Compound; Symmetry; System; Method; Surface electron affinity (EA) [eV]
LaZn₂PN₄(101) surface; I4̄2m; outermost layer a half layer of La, subsurface N, from the bulk band edges; HSE06; 0.1
Zn2SeS; P3m1; (10-10) surface, ending in ZnSe over ZnS, from the bulk band edges; r2SCAN; 4.0
anti-Ruddlesden-Popper Ca₄Sb₂O(001) surface; I4/mmm; outermost layer Ca, subsurface Sb, from the bulk band edges; r²SCAN+rVV10; 2.8
Cd₅S₄Se(100) surface; I4̄; slab thickness = 4.6 Å; r²SCAN+rVV10; 4.6
scheelite SrWO₄(001) surface; I4₁/a; outermost layer 2 O, subsurface SrW, from the bulk band edges; r2SCAN; 2.6
Zn2GeAs4; Pnma; (100) surface, ending in As over Zn2GeAs, from the bulk band edges; HSE06; 4.2
Ag2MnCr2Se6; C2/m; (010) surface, ending in CrSe2 over Ag, from the bulk band edges; r2SCAN; 5.0
HgGeSe(110) surface; Pmn2₁; slab thickness = 9.9 Å; HSE12; 4.1
LiAlCl₄(010) surface; P2₁/c; outermost layer 2 Cl (out of AlCl₃), subsurface AlCl (out of AlCl₃) and Cl, from the bulk band edges; HSE06; 2.0
CaAl₂Te₄(100) surface; I422; slab thickness = 16.0 Å; r2SCAN; 3.9
MnSiO₃(010) surface; Pbcn; outermost layer MnO₂, subsurface Mn, from the bulk band edges; HSE06; 2.5
CoPSe; P21/c; (100) surface, 5.5 Å film; HSE06; 4.5
MgCdZn₃Te₅(100) surface; Imm2; slab thickness = 8.8 Å; r2SCAN; 3.3
β-As2Te3; R-3m; (0001) surface, ending in Te over As, from the bulk band edges; HSE06; 4.3
KIrF₆(022̄1) surface; R3̄; outermost layer F, subsurface a half layer of K and F, from the bulk band edges; HSE06; 6.3
tetragonal Lu₂Ge₂O₇(100) surface; -; outermost layer O, subsurface O, O and LuGeO, from the bulk band edges; HSE06; 4.0